| crystal | symmetry | system | method | result |
|---|---|---|---|---|
| Fe3Al2Si4 | Cmcm | at 600 K | DFT (r2SCAN) | lattice component of thermal conductivity (κl) 4.2 W/mK; lattice contribution to thermal conductivity in the isotopically pure limit 4.2 W/mK; polycrystalline lattice thermal conductivity (100 nm grain size) 3.6 W/mK; lattice thermal diffusivity (D_lat) 1.3 mm²/s; heat capacity at constant volume (Cv) 3.24 MJ/(m³ K); mode-heat-capacity-weighted average anharmonic linewidth as a percentage of frequency 2.1 |
| trigonal V2MoS2Se4 | P3m1, no. 156 | - | rVV10 | mean atomic volume 21 A^3/atom |